Simulation summary

Within DFT-r2SCAN, orthorhombic strontium tin phosphide Sr5Sn2P6 (Pbam) is found to have a volume of the conventional unit cell (26 atoms) of 705.4 Å³.
Within DFT-HSE06, Sr2CdZnO2Te2 (P3m1) is found to have a volume of the conventional unit cell (8 atoms) of 198.4 Å³.
orthorhombic hafnium titanium iridium oxide Hf2TiIrO8 (Cmm2) was studied in DFT-PBEsol (remark: doubtful), where its volume of the conventional unit cell (24 atoms) equals 275.6 Å³.
monoclinic V-Nb compound V3Nb7 (C2/m) was studied in DFT-PBEsol, where its volume of the conventional unit cell equals 324.4 Å³ and its number of formula units Z equals 2.
zincblende magnesium selenide was studied in DFT (LDA), where its volume of the conventional unit cell (8 atoms) equals 202.4 Å³.
kesterite copper zinc tin selenide (I-4) was studied in DFT-r2SCAN, where its volume of the conventional unit cell equals 369.7 Å³ and its number of formula units Z equals 2.
Within DFT-r2SCAN, cubic lithium barium bismuth oxide LiBa4Bi3O12 (Im-3m) is found to have a volume of the conventional unit cell of 615.7 Å³, a number of atoms in the cell of 40 and a volume per atom of 15.39 Å³.
NaTaS2 (P-6m2) was studied in DFT-r2SCAN, where its volume of the conventional unit cell equals 71.08 Å³, its number of formula units Z equals 1 and its volume per atom equals 17.77 Å³.
rhombohedral calcium lanthanum bismuth oxide Ca2LaBiO6 (R-3) was studied in MACE-MPA-0+D3(BJ) (machine-learned potential), where its volume of the conventional unit cell (hexagonal axes) equals 463.5 Å³ and its number of atoms in the cell equals 30.
Within DFT-r2SCAN, cubic La-Sc-Tl compound La6ScTl (Fm-3m) is found to have a volume of the conventional unit cell of 1063 Å³ and a number of atoms in the cell of 32.
rhombohedral Mg5PbSSe5 (R3) was studied in PET-MAD-S 1.6 (machine-learned potential), where its volume of the conventional unit cell (hexagonal axes) equals 984.4 Å³, its number of formula units Z equals 3 and its volume per atom equals 27.34 Å³.
rhombohedral lithium cadmium nitride Li4CdN2 (R-3m) was studied in DFT-PBEsol, where its volume of the conventional unit cell (hexagonal axes) equals 229.0 Å³ and its number of atoms in the cell equals 21.